[PET-MAD, on a structure that it relaxed and DFT didn't] Nd2NiGe3 (space group Pmm2), (111) surface: adsorption energy of H by a learned potential, which relaxed the structure = -1.04 eV, adsorption energy of CH3 by a learned potential, which relaxed the structure = -0.43 eV